Computed values

VBe15Si16As32 (space group I-4) was studied in r²SCANh (remark: the magnetic order is undecided), where its magnetic moment equals 3.00 μB per formula unit.